N11 Si6 Y3 (P4bm)
functional: PET-MAD-S 1.6 (machine-learned potential)
unit cell volume: 473.9 Å³
number of atoms in the cell: 40

Cl1 Cs1 F2 (P4/mmm)
functional: r2SCAN
unit cell volume: 101.9 Å³
number of atoms in the cell: 4

cubic Laves phase ZrCr2
functional: r2SCAN, at 300 K with vibrations
unit cell volume (Z = 8): 406.6 Å³

Cd1 Hg1 S2 (P-6m2)
functional: rVV10
unit cell volume: 231.5 Å³
number of formula units Z: 2
volume per atom: 28.94 Å³

Cu1 Hf1 Mo1 Zr1 (P4mm)
functional: PBEsol
unit cell volume (Z = 1): 69.09 Å³

Ga1 La1 Zn1 (Pnma)
functional: LDA
unit cell volume: 250.1 Å³
number of atoms in the cell: 12

Al2 As3 Ga4 P3 (P1)
functional: r2SCAN
unit cell volume (Z = 1): 258.1 Å³

Co1 Ni6 Pd2 (C2/m)
functional: PET-OMat-S (machine-learned potential)
unit cell volume: 213.7 Å³
number of formula units Z: 2
volume per atom: 11.87 Å³

CsCaIBr2 (P4/mmm)
functional: r2SCAN
unit cell volume: 203.1 Å³
number of formula units Z: 1

BaLaNiRuO6 (I-4)
functional: PET-OMat-S (machine-learned potential)
unit cell volume (Z = 2): 258.7 Å³
volume per atom: 12.94 Å³

Au1 Pt1 Sr2 (P4/mmm)
functional: WC
unit cell volume (Z = 1): 101.3 Å³

Cu1 Na2 O2 (Immm)
functional: r2SCAN+U
unit cell volume (Z = 2): 129.7 Å³
volume per atom: 12.97 Å³

C1 Mo2 Si2 Y2 (C2/m)
functional: r2SCAN
unit cell volume (Z = 2): 245.8 Å³
volume per atom: 17.56 Å³

Li2CuNi7TiO11 (P1)
functional: r2SCAN
unit cell volume (Z = 1): 196.9 Å³

In1 Rh2 Zn1 (P4/mmm)
functional: HSE12s
unit cell volume: 58.97 Å³
number of formula units Z: 1

pyrophanite (MnTiO3) (R-3)
functional: r2SCAN+U
unit cell volume (hexagonal axes, Z = 6): 327.3 Å³